Simulation summary

| crystal | space group | case | method | remark | result | observed |
|---|---|---|---|---|---|---|
| α-cristobalite GeO2 | - | - | GGA-PBEsol | doubtful | mean linear thermal expansion coefficient at 300 K 14.29 10⁻⁶/K; mean Grüneisen parameter at 300 K 0.388 | GeO2 (amorphous): linear thermal expansion coefficient = 6 10⁻⁶/K (glass), Grüneisen parameter = 0.2 (293 K) |
| CdSn5P4 | I4/m | wavelength: 532, thickness: 10 | PBEsol, from the optical spectrum | - | plasma energy of the free electrons 5.12 eV | - |